First-principles data

formula & space group & method & result \\
\hline
fluorite-type platinum dialuminide & - & DFT-PBEsol & unit-cell volume (12 atoms) 205.0 Å³ \\
HgMg$_{3}$O$_{4}$ & #25 & MACE-MPA-0 (machine-learned potential) & cell volume 103.6 Å³; number of formula units Z 1 \\
Cu$_{2}$P & #225 & DFT-r2SCAN & cell volume V 161.5 Å³; number of formula units Z 4 \\
Ga$_{2}$NiTe$_{4}$ & #111 & DFT-PBE & conventional cell volume (7 atoms) 207.0 Å³ \\
Al$_{2}$LiS$_{3}$I & #8 & PET-MAD-S 1.6 (machine-learned potential) & unit cell volume (14 atoms) 332.2 Å³; volume per atom 23.73 Å³ \\
AcBi3S6 & P21/m & r2SCAN+rVV10 & unit cell volume (Z = 2) 532.0 Å³ \\
Ti2PSb & P63/mmc & LAK & cell volume 147.9 Å³; number of formula units Z 2 \\
FeV$_{3}$Ti$_{2}$ & #166 & DFT-HSE06 & cell volume (hexagonal axes, Z = 3) 248.8 Å³ \\
Sn2S3Se & P3m1 & r2SCAN+D3(BJ) & conventional cell volume (6 atoms) 140.7 Å³; volume per atom 23.45 Å³ \\
Sn$_{4}$Pd$_{2}$Ir & #166 & DFT-r2SCAN & cell volume (hexagonal axes) 440.6 Å³; number of atoms in the cell 21; volume per atom 20.98 Å³ \\
La3YO6 & Cm & r2SCAN+rVV10 & unit cell volume (20 atoms) 310.8 Å³ \\
CuV$_{2}$ & #11 & PET-MAD-S 1.6 (machine-learned potential) & unit-cell volume 75.74 Å³; number of atoms in the cell 6; volume per atom 12.62 Å³ \\
Mo$_{3}$AlSc$_{17}$O$_{36}$ & #1 & r2SCANh & unit cell volume (57 atoms) 635.6 Å³ \\
zinc blende tin carbide & - & DFT-PBE & volume of the unit cell 131.7 Å³; number of formula units Z 4; volume per atom 16.46 Å³ \\
AuMoZr$_{2}$ & #225 & MS-B86bl & unit cell volume (Z = 4) 303.2 Å³ \\
In$_{2}$CS & #156 & DFT-PBE & unit cell volume (Z = 1) 85.59 Å³; volume per atom 21.40 Å³ \\
PrNi2Bi2 & P4/nmm & DFT-r2SCAN & conventional cell volume 217.5 Å³; number of atoms in the cell 10 \\
Ru$_{3}$MnTa$_{2}$ & #123 & DFT-PBEsol & unit cell volume (6 atoms) 88.82 Å³ \\
beta′-CdAg & - & DFT-PBE & conventional cell volume 38.65 Å³; number of atoms in the cell 2 \\
Ge$_{5}$Se$_{4}$Te & #139 & DFT-r2SCAN & conventional cell volume 463.3 Å³; number of formula units Z 2 \\
niobium & #70 & DFT-r2SCAN & conventional cell volume (8 atoms) 146.9 Å³ \\
MgK$_{6}$O$_{4}$ & #186 & DFT-r2SCAN & unit cell volume (Z = 2) 406.3 Å³; volume per atom 18.47 Å³ \\
NaLi4Ba & P63mc & DFT-r2SCAN & unit-cell volume (Z = 2) 376.9 Å³ \\
Ag$_{5}$Ca & #191 & DFT-PBEsol & unit-cell volume (6 atoms) 120.6 Å³ \\